DFT results

Y4GeBiSe2 (P2/m); r2SCAN+rVV10; shear modulus: 46.0 GPa; Young's modulus: 114 GPa; Poisson ratio: 0.24; density: 6.32 g/cm³; hydrostatic bulk modulus: 71.8 GPa; universal anisotropy index: 0.68
Sr2NiPt3Ga4 (P-4m2); r²SCAN; shear modulus: 20.8 GPa; Young's modulus: 58.5 GPa; Poisson ratio: 0.40; density: 9.44 g/cm³; hydrostatic bulk modulus: 101 GPa; universal anisotropy index: 2.4
KNaBa₇Al₁₂O₂₄Te (Pm); r²SCAN; shear modulus: 42 GPa; Young's modulus: 108 GPa
Ca3Ga5 (Cmcm); r²SCAN; shear modulus: 39.8 GPa; Young's modulus: 95.4 GPa; Poisson ratio: 0.20; density: 4.40 g/cm³; hydrostatic bulk modulus: 52.8 GPa; universal anisotropy index: 0.08